DFT results

Mn5Fe2Ni3 (P4/mmm) | MEAM (force field) | unit cell volume (10 atoms) 118.2 Å³
GeVO4 (I41md) | r²SCAN+U | unit cell volume 229.4 Å³ | number of atoms in the cell 24 | volume per atom 9.560 Å³
Bi4Ti3O12 (C2/m) | PET-MAD-S 1.6 (machine-learned potential) | unit cell volume (38 atoms) 491.3 Å³ | volume per atom 12.93 Å³
CoFe2ScC (P4/mmm) | r²SCAN+rVV10 | unit cell volume (5 atoms) 58.48 Å³
Cs2AcPuO6 (Fm-3m) | r²SCAN+U | unit cell volume (40 atoms) 743.6 Å³
Au2Fr2S3 (C2/c) | r²SCAN+rVV10 | unit cell volume 883.1 Å³ | number of formula units Z 4
WC-type NbN | PET-OMAD-S (machine-learned potential) | unit cell volume (Z = 1) 21.34 Å³
Ga4O (P-43m) | rev-vdW-DF2 | unit cell volume 89.09 Å³ | number of atoms in the cell 5 | volume per atom 17.82 Å³
Zr4Ba4RbN8F (I4/mmm) | r2SCAN | unit cell volume (Z = 2) 684.7 Å³ | volume per atom 19.02 Å³
NaLiH2 (P4/mmm) | PBEsol | unit cell volume 44.30 Å³ | number of atoms in the cell 4 | volume per atom 11.08 Å³
ordered W0.5Mo0.5O3 (P2_1/m) | r²SCAN+rVV10 | unit cell volume 196.5 Å³ | number of atoms in the cell 16
CuAu-ordered Ga2PAs (P-4m2) | GFN1-xTB (tight binding) | unit cell volume 92.71 Å³ | number of formula units Z 1